Computed values

We ran r2SCAN on GdNi4Au [F-43m] and found that its unit-cell volume (24 atoms) is 336.0 Å³.